Simulation summary

amorphous Ge40Ga5Te34.1Se20.9 by r2SCAN+D3 (remark: a learned potential made the glass) → energy of formation -0.0682 eV per atom
amorphous Si95C5 (density 2.349 g/cm³) by r2SCAN+rVV10 (remark: a learned potential made the glass) → κ_min (Cahill-Pohl, 300 K) 1.1 W/m-K, high-T Cahill-Watson-Pohl minimum thermal conductivity 1.3 W/m-K, longitudinal wave velocity 7.95 km/s, transverse sound velocity 4.60 km/s
Ba2ScInS5 in Cmc21 by r2SCAN+rVV10 → RMS atomic displacement (In, a axis, 298 K) 0.095 Å, root-mean-square displacement of indium atoms along b at 298 K 0.116 Å, 298 K rms displacement ⟨u_c²⟩^(1/2) of indium atoms 0.106 Å, RMS atomic displacement (S, a axis, 298 K) 0.098 Å, root-mean-square displacement of sulfur atoms along b at 298 K 0.104 Å, 298 K rms displacement ⟨u_c²⟩^(1/2) of sulfur atoms 0.102 Å
In4SeS5 in Pmmn by DFT-HSE06 → ε_inf 6.78, refractive index 2.60, double refraction 0.102, sub-bandgap reflectance 0.198, clamped-ion polarisability 38.2 Å³ per formula unit
Co3AsO8 in C2/m by r2SCAN+U → volume per atom 10.3 Å³/atom
NbTa on amorphous ZrO2 by r2SCAN with HSE06 band edges (remark: a learned potential made the glass; doubtful) → hole barrier height 4.07 eV
NbAl in P21/m by DFT-r2SCAN → ρλ along the worst axis 19.3 ×10⁻¹⁶ Ω m²
ordered NaBr0.8Cl0.2 in Immm by r2SCAN+rVV10 → volume per atom 24.8 Å³/atom
ordered ScTa0.5Nb0.5O4 in Immm by MS-PBEl → ΔEf -3.05 eV per atom
C18H12N2O4 in P-1 by r2SCAN+rVV10 → electron density-of-states effective mass 7.2 m_e, conduction band effective density of states Nc at 300 K 4.8e+20 cm^-3, CB1–CB2 separation 0.26 eV, hole eff. mass 4.3 m_e, hole DOS mass mdh 6.6 m_e, valence band effective density of states Nv at 300 K 4.3e+20 cm^-3
C6H16Cu2N2O12 in P-1, external pressure of 0.5 GPa by r2SCAN+D3(BJ) → lowest zone-center optical phonon frequency (negative if imaginary) 58.45 cm^-1
crystalline Mo3Pb on amorphous HfSiO4 with 7 O/nm² between them by DFT-r2SCAN (remark: a learned potential made the glass; this method failed its lab check) → Φm,eff 4.669 eV
Tl2Zn(H2P2O7)2·2H2O in P-1 by DFT-r2SCAN → incompressibility 24 GPa
RbSc4FeIrTe2 in P4/mmm by DFT-r2SCAN → ΔEf -0.93 eV per atom
Sr3Ir2Ge4 in C2/m by DFT-r2SCAN → real dielectric function ε1(633 nm) 3.5, ε2 at 633 nm 11
La2UZrN4 in P2/m by DFT-HSE06 → computed energy band gap 0.00 eV